Simulation summary

rev-vdW-DF2 run on Pt3TiTeSe7 (space group Cm) finished: E_form = -0.50 eV per atom
r2SCAN meta-GGA run on ZrTaFe (space group Imma, No. 74) finished: E_form = -0.06 eV per atom